{"compound": "KSrP", "space_group": "P-62m", "method": "perturbation theory for the dielectric response (r2SCAN)", "high-frequency dielectric constant ε∞ used in the polaron model": 5.94}
{"compound": "orthorhombic Rb2PdSe2", "space_group": "No. 71", "method": "perturbation theory for the dielectric response (r2SCAN)", "high-frequency dielectric constant ε∞ used in the polaron model": 5.71}